When orthorhombic PdSn4 (Ccce) is calculated with r2SCAN meta-GGA, the vibrational free energy (50 K) is 17 meV/atom, the vibrational free energy (100 K) is 9 meV/atom, the vibrational free energy (200 K) is -21 meV/atom, the vibrational free energy (298 K) is -63 meV/atom, the vibrational free energy (600 K) is -237 meV/atom and the vibrational free energy (1000 K) is -528 meV/atom.